With r²SCAN, we obtain for the nitrogen–lithium complex (N_O–Li_Ga) in β-gallia (C2/m, No. 12) a metastable ε(+3/+4) − E_v of -0.40 eV, a metastable ε(-1/0) − E_v of 1.74 eV and a metastable ε(-2/-1) − E_v of 1.46 eV. With PBEsol+DMFT, we obtain for L21 MnIr2Si a maximum dynamically screened moment of a d shell in the paramagnetic state of 3.761 μB and an instantaneous d-shell moment (maximum over sites) of 3.883 μB. With r²SCAN, we obtain for Ni9Al2Si (P4/mmm) a minimum Ni–Ni interatomic distance of 2.44 Å, a nearest-neighbour bond length d(Ni–Si) of 2.44 Å and a nearest-neighbour bond length d(Ni–Al) of 2.48 Å. With r²SCAN, we obtain for Ca2MgO3 (P-3m1, No. 164) an EFG tensor eigenvalue V_zz for Ca of -1.38 ×10²¹ V/m², a η of the EFG at Ca of 0.00, a magnitude of C_Q(Ca) of 1.36 MHz, a highest zero-field quadrupole resonance frequency of the Ca nuclei of 0.291 MHz, an EFG tensor eigenvalue V_zz for Mg of 0.68 ×10²¹ V/m² and a η of the EFG at Mg of 0.00. Calculations on Zn2Sn3O8 (P6_3mc, No. 186) with r²SCAN yield a highest LO frequency of the IR-active modes of 670 1/cm. Calculations on W3Pt6CoCu2 (Cmmm, No. 65) with EAM (force field) yield a K_0 of 193 GPa. Calculations on LaCmV2O8 (I-4m2, No. 119) with r²SCAN yield a size of the spin moment μ_S per curium atom with spin-orbit interaction included of 6.30 μB and a net spin magnetic moment including spin–orbit interaction of 6.83 μB per formula unit. Calculations on Mg7PdIn2 (C2/c, No. 15) with r²SCAN yield a number of 4d electrons per palladium atom in filled states of 9.7, a normalized first moment of the occupied Pd 4d projected density of states about E_F of -3.50 eV, a number of 5s electrons per indium atom in filled states of 1.6, a normalized first moment of the occupied In 5s projected density of states about E_F of -5.56 eV, a number of 5p electrons per indium atom in filled states of 3.5 and a normalized first moment of the occupied In 5p projected density of states about E_F of -2.37 eV. With r²SCAN, we obtain for Ti2V (Cmmm, No. 65) a Fermi-level DOS projected onto Ti 3d orbitals (per eV per Ti atom) of 1.11 and a Fermi-level DOS projected onto V 3d orbitals (per eV per V atom) of 0.73. With r2SCAN+D3(BJ)-ATM, we obtain for CsHS (cesium hydrogen sulfide) (P2_1/m, No. 11) a lowest ω_opt(Γ) (< 0 if imaginary) of 20.15 1/cm, an average high-frequency dielectric constant of 2.735 and a long-wavelength index of refraction (isotropic average) of 1.654. Calculations on VO2F (vanadium dioxide fluoride) (Pnma, No. 62) (at 300 K) with r2SCAN+rVV10 yield a lattice thermal conductivity along the a axis of 1.5 W/mK, a lattice thermal conductivity along [010] of 9.7 W/mK and a phonon thermal conductivity parallel to c of 3.0 W/mK. With r²SCAN, we obtain for KHo(CO3)2 (C2/c, No. 15) a conduction-band effective mass of 1.30 m0. With r2SCAN+rVV10 shifted to the HSE06 gap, we obtain for C5H4CdN10 (P-1, No. 2) a zero-frequency electronic refractive index of 1.88, an optical permittivity ε_opt of 3.55, an optical constant n at 589 nm of 1.94, a birefringence in the long-wavelength limit of 0.651, a Δn at 589 nm of 0.718 and a V-number of 21. With r2SCAN+U, we obtain for the (001) face of MnCrF4 (P2_1/c, No. 14) (F-terminated, with F and MnCr beneath) a mean of the two principal surface stresses (tension positive) of 0.5 N/m. With GGA-PBEsol, we obtain for RuIr4 (R-3m) a c33 of 754.1 GPa, a c44 of 220.7 GPa, a polycrystalline Poisson's ratio ν (Hill average) of 0.235, a longitudinal wave velocity of the polycrystalline aggregate of 5.831 km/s, a shear sound speed (polycrystalline) of 3.430 km/s and an elastic-constant Debye temperature T_D of 470.6 K. Calculations on KThF5 (C2/c, No. 15) with r²SCAN yield a mean K Bader volume of 19.6 Å3, a mean Th Bader volume of 16.7 Å3 and a mean F Bader volume of 15.7 Å3. With r2SCAN+rVV10, we obtain for USnSe3 (P21/m) a total magnetic moment per atom of 0.4 Bohr magnetons per atom. With r²SCAN, we obtain for Rb2NaNpF6 (P-1, No. 2) a K_0 of 36 GPa. With r2SCAN+D3(BJ)+SOC, we obtain for NbPdSi (Pnma, No. 62) an average volume per atom of 15 Å^3/atom. With r2SCAN+rVV10, we obtain for Zn(IO3)(OH) (Cc) a density of 4.44 g cm⁻³. With r2SCAN+rVV10, we obtain for BiSiSe3 (R-3, No. 148) a computed E_gap of 1.0 eV. Calculations on a freestanding sheet of MgBi2Te4 (R-3m, No. 166) (1 layer) with HSE06+D3 yield a cleavage energy of 0.2 J/m^2. With r²SCAN, we obtain for CrNi5 (Cmmm, No. 65) a computed E_gap of 0.0 eV. Calculations on CsTlCdTe2Se (Cc) with HSE yield a computed E_gap of 1.2 eV.